| formula | space group | system | theory | remark | result | expt. |
|---|---|---|---|---|---|---|
| GaAsSe | R$\bar{3}$m | H$_{\mathrm{i}}$ | the study of a defect (r²SCAN+rVV10, against HSE06's band edges) | - | defect's formation energy in mid-gap, under the growth that favours it 1.37 eV | - |
| LiSm2IrO6 | P21/c | - | DFT-r2SCAN | - | elastic constant (C11) 191 GPa; elastic constant (C12) 98.7 GPa; elastic constant (C13) 91.3 GPa; elastic constant (C22) 180 GPa; elastic constant (C23) 109 GPa; elastic constant (C33) 222 GPa | - |
| Sc$_{2}$La$_{2}$Ge$_{2}$O | I4/mmm | - | DFT-r2SCAN | - | states at the Fermi level per eV per atom of its element (La 5d) 0.42; states at the Fermi level per eV per atom of its element (La 4f) 0.073; states at the Fermi level per eV per atom of its element (Sc 3d) 0.67; states at the Fermi level per eV per atom of its element (Ge 4s) 0.006; states at the Fermi level per eV per atom of its element (Ge 4p) 0.13; states at the Fermi level per eV per atom of its element (O 2p) 0.028 | - |
| TaWMo2P4 | Pmm2 | - | DFT-HSE06 | doubtful: it includes the strain energy of another functional's geometry | formation energy -0.74 eV per atom | - |
| C26H26O2N10S14 | P-1 | - | G0W0 with the Bethe-Salpeter equation (from r²SCAN) | estimated for the indirect exciton, with the direct one at 2.44 eV | theoretical optical gap by G0W0 and the Bethe-Salpeter equation 2.27 eV | - |
| InTl$_{2}$RbCl$_{6}$ | R$\bar{3}$ | - | r²SCAN+rVV10 | - | formation energy -1.54 eV per atom | - |
| Ti4Ru3Ir | Pmmm | - | DFT-r2SCAN | - | interband ε2 (0.5 eV) 41; interband ε2 (0.75 eV) 30; interband ε2 (1 eV) 22; interband ε2 (1.25 eV) 19; interband ε2 (1.5 eV) 20; interband ε2 (2 eV) 34 | - |
| Al$_{3}$IrTa$_{2}$ | Cmcm | - | DFT-r2SCAN | - | mean energy of a set of vacancies 2.14 eV | - |
| GdLiRb$_{2}$I$_{6}$ | Fm$\bar{3}$m | - | r²SCAN+rVV10 | - | sizes of spin moments (with spin-orbit coupling, Gd) 6.97 μB; net spin moment (with spin-orbit coupling) 6.98 μB per formula unit | - |
| InIrMg$_{2}$ | P4/mmm | - | DFT-r2SCAN | - | field gradient Vzz (Mg) 1.05 ×10²¹ V/m²; field gradient's asymmetry (Mg) 0.00; quadrupole coupling size (Mg) 5.04 MHz; highest NQR line (Mg) 1.51 MHz; field gradient Vzz (In) 3.01 ×10²¹ V/m²; field gradient's asymmetry (In) 0.00 | - |
| Cs3Au2Br11 | P21/c | - | r²SCAN+rVV10 | - | energy above hull 0.0 meV/atom; cohesive energy 2.59 eV/atom; density 5.01 g/cm³; formation energy with spin-orbit coupling -0.950 eV/atom | - |
| CO2 | Pbcn | at 4.5 GPa | HSE06+BSE | - | binding energy of the lowest direct exciton 3.912 eV; refractive index at 589 nm with excitons 1.617 | CO2 (cubic) at ambient pressure: refractive index 1.4 (at 589 nm, solid CO2) |